lithium chromium americium fluoride LiCrAmF6 (P21/c) | r²SCAN+U | energy above the convex hull: 53 meV/atom | mass per unit volume: 5.87 g/cm^3 | formation energy per atom including spin-orbit coupling: -3.356 eV/atom
Ba4RbP3O (I4/mcm) | r²SCAN+rVV10 | energy above the convex hull: 0.0 meV/atom | energy of cohesion: 4.10 eV/atom | mass per unit volume: 4.63 g/cm^3
CrHI4 (C2/c) | r²SCAN+U+rVV10 | energy above the convex hull: 69 meV/atom | mass per unit volume: 4.24 g/cm^3 | formation energy per atom including spin-orbit coupling: -0.296 eV/atom
CeNH (F-43m) | r²SCAN | energy above the convex hull: 0.0 meV/atom | energy of cohesion: 4.90 eV/atom | mass per unit volume: 6.46 g/cm^3
GeSeS (P21/c) | r²SCAN+rVV10 | energy above the convex hull: 7 meV/atom | energy of cohesion: 3.62 eV/atom | mass per unit volume: 3.95 g/cm^3; vs experiment: GeSeS (β): density 3.6 g/cm³ (after shock compression)
sodium yttrium cobalt chloride NaYCoCl6 (P-31c) | r²SCAN+U+rVV10 | energy above the convex hull: 14 meV/atom | mass per unit volume: 2.89 g/cm^3
C6H9Br2IN2 (P-1) | r²SCAN+rVV10 | energy above the convex hull: 185 meV/atom | energy of cohesion: 4.26 eV/atom | mass per unit volume: 2.59 g/cm^3 | formation energy per atom including spin-orbit coupling: -0.191 eV/atom
Ca6Fe7V3O24 (I-43d) | r²SCAN+U | energy above the convex hull: 0.0 meV/atom | mass per unit volume: 4.01 g/cm^3; vs experiment: Ca3Fe2(Fe1.5V1.5)O12 (alloy, garnet, Ia-3d): density 4.005 g/cm³ (ceramic, X-ray density)